First-principles data

Within r2SCAN+rVV10, the (102) surface of LiLaBi2 in P4/nmm (ending in LiLaBi over Bi) is found to have a surface energy γ of 0.78 J/m².

TiCr2NbO8 in C222 (at 1.5 GPa) was studied in vdW-DF-cx, where its theoretical band gap equals 0.00 eV.